formula; symmetry; method; remark; result
rhombohedral Sb4 Te3; R-3m; r2SCAN + spin-orbit coupling; The undoped crystal's own electrons and holes change the coefficient by 10 μV/K or more up to 10²⁰ per cm³ at 300 K, up to 10²⁰ at 600 K and up to 10²⁰ at 900 K, and the second set's often at heavier doping and lower temperature too. Those values, of which some even have their sign reversed, hang on the overlap, and on giving electrons and holes the same relaxation time. r2SCAN can close a real gap. HSE06 gives these bands no gap; "undoped a-axis Seebeck coefficient at room temperature 56 μV K⁻¹; undoped a-axis Seebeck coefficient at 600 K 51 μV K⁻¹"
FeB-type hafnium monosilicide; -; r2SCAN + spin-orbit coupling; The undoped crystal's own electrons and holes change the coefficient by 10 μV/K or more up to 10²¹ per cm³ at 300 K, up to 10²¹ at 600 K and up to 10²¹ at 900 K, and the second set's often at heavier doping and lower temperature too. Those values, of which some even have their sign reversed, hang on the overlap, and on giving electrons and holes the same relaxation time. HSE06 gives these bands no gap; "intrinsic Seebeck coefficient along the c axis at room temperature -23 μV K⁻¹; intrinsic Seebeck coefficient along the c axis at 600 K -40 μV K⁻¹; intrinsic Seebeck coefficient along the c axis at 900 K -49 μV K⁻¹"
orthorhombic Ca1 Cu1 Sc1 Se1 Te2; Cmcm; r2SCAN + spin-orbit coupling; The undoped crystal's own electrons and holes change the coefficient by 10 μV/K or more up to 10¹⁸ per cm³ at 600 K and up to 10¹⁹ at 900 K, and the second set's often at heavier doping and lower temperature too. Those values hang on the gap, and on giving electrons and holes the same relaxation time. r2SCAN usually makes a gap too narrow. HSE06 gives these bands a gap of 0.84 eV; "intrinsic Seebeck coefficient along the c axis at room temperature 222 μV K⁻¹; intrinsic Seebeck coefficient along the c axis at 600 K 105 μV K⁻¹; intrinsic Seebeck coefficient along the c axis at 900 K 90 μV K⁻¹"
tetragonal Ag1 Ba1 F1 Se1; P4/nmm; r2SCAN + spin-orbit coupling; -; "undoped a-axis Seebeck coefficient at 900 K -346 μV K⁻¹; intrinsic Seebeck coefficient along the c axis at 900 K -1028 μV K⁻¹"
zinc-blende InAs; F-43m; HSE06 + spin-orbit coupling; -; "Seebeck coefficient at zero doping and T = 300 K -447 μV K⁻¹; Seebeck coefficient at zero doping and T = 600 K -218 μV K⁻¹; Seebeck coefficient at zero doping and T = 900 K -147 μV K⁻¹"
tetragonal La1 O1 P1 Zn1; P4/nmm; HSE06 + spin-orbit coupling; -; "undoped a-axis Seebeck coefficient at 900 K -279 μV K⁻¹; intrinsic Seebeck coefficient along the c axis at 900 K -517 μV K⁻¹"
orthorhombic barium monogermanide (BaGe); Cmcm; HSE06 + spin-orbit coupling; -; "Seebeck coefficient at zero doping and T = 300 K -7 μV K⁻¹; Seebeck coefficient at zero doping and T = 600 K -11 μV K⁻¹; Seebeck coefficient at zero doping and T = 900 K -16 μV K⁻¹"
MgCdTe2; P3m1; r2SCAN + spin-orbit coupling; -; Seebeck coefficient at zero doping and T = 900 K -627 μV K⁻¹